DFT results

C15H7F3N2OS (P-1); r2SCAN+rVV10; cell volume V 660.6 Å³; number of formula units Z 2